nickeline (NiAs): calculated and measured properties

### Lattice constant a
| source | value | notes |
|---|---|---|
| DFT-PBEsol | 3.601 Å | calculated |
| DFT-PBE | 3.649 Å | calculated |
| DFT-r2SCAN | 3.602 Å | calculated |
| expt. | 3.6 Å | NiAs type |
| expt. | 3.61 Å | NiAs type |
| expt. | 3.602 Å | nickeline |
| expt. | 3.618 Å | niccolite, 298 K, X-ray diffraction |

### Entropy at 300 K
| source | value | notes |
|---|---|---|
| PET-OMAD-S (machine-learned potential) | 68.4 J/(K mol NiAs) | calculated |
| DFT-PBEsol | 66.62 J/(K mol NiAs) | calculated |
| expt. | 45.38 J/(mol K) | standard entropy, single crystal, 298.15 K |